Q: What does PET-OMAD-S (machine-learned potential) give for Ti2ZnSn (space group Pmmm)?
A: The unit-cell volume (4 atoms) is 66.79 Å³.

Task: estimate the DFT-r2SCAN result for LaAg2Zn2 (space group I4/mmm).
Answer: unit-cell volume 208.1 Å³ and number of formula units Z 2